Computed values

With rVV10, we obtain for Co2Cu3 (R-3m, No. 166) (remark: other calculations of this phase find no net moment) a net moment of 3.19 μB/formula unit.
With WC, we obtain for ErTiGe (P4/nmm, No. 129) a total spin moment of 2.77 μB per formula unit.